Computed values

When AuLaO2 (Pnnm) (+1.5% (010) biaxial strain) is calculated with AM05, the energy difference ΔE with respect to the unstrained lattice is 3.323 meV/atom and the average of the two in-plane principal stresses (tension taken as positive) is 2.281 GPa. We ran rev-vdW-DF2 on AlGa7Te3Se5 (P3m1) (+1.5% (0001) biaxial strain) and found that its energy difference ΔE with respect to the unstrained lattice is 3.314 meV/atom and its average of the two in-plane principal stresses (tension taken as positive) is 1.321 GPa. We ran r²SCAN on Pb5S2Se3 (I4/mmm) (under biaxial strain of +3% in the (001) plane, other dimensions fixed) and found that its energy difference ΔE with respect to the unstrained lattice is 20.71 meV/atom and its average of the two in-plane principal stresses (tension taken as positive) is 3.570 GPa. When GaNi3Co4 (I4/mmm) (+1% (001) biaxial strain) is calculated with PET-OMat-S (machine-learned potential), the energy difference ΔE with respect to the unstrained lattice is 1.606 meV/atom and the average of the two in-plane principal stresses (tension taken as positive) is 2.243 GPa. We ran PET-OMat-S (machine-learned potential) on Mn4Mg4Si3Ge (I4mm) (+0.5% strain applied along the [110] axis) (remark: not the ground state) and found that its energy difference ΔE with respect to the unstrained lattice is 0.117 meV/atom and its uniaxial stress σ (positive in tension) is 0.463 GPa. We ran PET-OMAD-S+D3(BJ) (machine-learned potential) on C16H4Cl4N4 (P-1) (-0.5% (010) biaxial strain) (remark: doubtful: it relaxed to a cell whose proportions differ from the given one's by over 8%) and found that its energy difference ΔE with respect to the unstrained lattice is 0.024 meV/atom and its average of the two in-plane principal stresses (tension taken as positive) is -0.028 GPa. When Ni2YB2C (I4/mmm) (shear strain of +1.5% between the [001] and [100] directions) is calculated with SevenNet-l3i5 (machine-learned potential), the energy difference ΔE with respect to the unstrained lattice is 0.343 meV/atom and the shear stress σs is 0.686 GPa. When A15 PtCr3 (+2.25% (111) biaxial strain) is calculated with r²SCAN (remark: doubtful), the energy difference ΔE with respect to the unstrained lattice is 9.950 meV/atom. When ZrMgF6 (P4/mmm) (under biaxial strain of +2.4% in the (001) plane, other dimensions fixed) is calculated with PBEsol, the energy difference ΔE with respect to the unstrained lattice is 12.44 meV/atom and the average of the two in-plane principal stresses (tension taken as positive) is 5.283 GPa. When Ag5BrI4 (I4/mmm) (+1% (110) biaxial strain) is calculated with AM05, the energy difference ΔE with respect to the unstrained lattice is 1.219 meV/atom and the average of the two in-plane principal stresses (tension taken as positive) is 0.700 GPa. When BaSiF6 (Fm-3m) (under biaxial strain of +4.5% in the (001) plane, other dimensions fixed) is calculated with PET-MAD-S 1.6 (machine-learned potential), the energy difference ΔE with respect to the unstrained lattice is 26.76 meV/atom and the average of the two in-plane principal stresses (tension taken as positive) is 4.031 GPa. We ran PBEsol on TiNaKF6 (P312) (under biaxial strain of +3% in the (10-10) plane, other dimensions fixed) and found that its energy difference ΔE with respect to the unstrained lattice is 4.237 meV/atom and its average of the two in-plane principal stresses (tension taken as positive) is 1.259 GPa. When Ga3Co4Mn (R-3m) (-2.4% (0001) biaxial strain) is calculated with SevenNet-0 (machine-learned potential), the energy difference ΔE with respect to the unstrained lattice is 16.48 meV/atom and the average of the two in-plane principal stresses (tension taken as positive) is -9.354 GPa. When cinnabar (HgS) (P3221) (+1.6% biaxial strain in the (11-20) plane, other dimensions held) is calculated with PBEsol+D3, the energy difference ΔE with respect to the unstrained lattice is 5.263 meV/atom and the average of the two in-plane principal stresses (tension taken as positive) is 2.471 GPa. When ZrTiS4 (P2/m) (-3% biaxial strain in the (100) plane) is calculated with r2SCAN+D3(BJ), the energy difference ΔE with respect to the unstrained lattice is 22.85 meV/atom and the average of the two in-plane principal stresses (tension taken as positive) is -5.969 GPa. We ran EAM (force field) on Pt2W (Immm) (-0.75% strain applied along the [100] axis) and found that its energy difference ΔE with respect to the unstrained lattice is 0.455 meV/atom and its uniaxial stress σ (positive in tension) is -1.222 GPa. When NaCl-type BaO (shear strain of +4.5% between the [001] and [110] directions) is calculated with r²SCAN, the energy difference ΔE with respect to the unstrained lattice is 4.657 meV/atom and the shear stress σs is 1.555 GPa. We ran PBEsol on HfAg3F7 (Cm) (ε = +2.4% along [100], all other strain components zero) and found that its energy difference ΔE with respect to the unstrained lattice is 1.628 meV/atom and its uniaxial stress σ (positive in tension) is 1.987 GPa. We ran LDA on ZnHg2CdS4 (Cm) (ε = -1.5% along [100], all other strain components zero) and found that its energy difference ΔE with respect to the unstrained lattice is 1.792 meV/atom and its uniaxial stress σ (positive in tension) is -1.655 GPa. We ran PET-MAD-S 1.6 (machine-learned potential) on InAlSc4Si4 (P4/m) (shear strain of +2.25% between the [110] and [001] directions) and found that its energy difference ΔE with respect to the unstrained lattice is 1.907 meV/atom and its shear stress σs is 1.487 GPa. We ran PBEsol on SnPb7S6Se2 (P2/m) (-1.5% (100) biaxial strain) and found that its energy difference ΔE with respect to the unstrained lattice is 3.705 meV/atom and its average of the two in-plane principal stresses (tension taken as positive) is -1.556 GPa. When Al4SiGe3P4 (Cm) (+2% (001) biaxial strain) is calculated with PBEsol, the energy difference ΔE with respect to the unstrained lattice is 8.811 meV/atom and the average of the two in-plane principal stresses (tension taken as positive) is 3.265 GPa. We ran r²SCAN on Cu4AuRh (Pmmm) (+3% (001) biaxial strain) (remark: doubtful) and found that its energy difference ΔE with respect to the unstrained lattice is 10.67 meV/atom. We ran PET-MAD-S 1.6 (machine-learned potential) on AlB2-type TiB2 (P6/mmm) (-1.2% (10-10) biaxial strain) and found that its energy difference ΔE with respect to the unstrained lattice is 4.148 meV/atom and its average of the two in-plane principal stresses (tension taken as positive) is -6.566 GPa.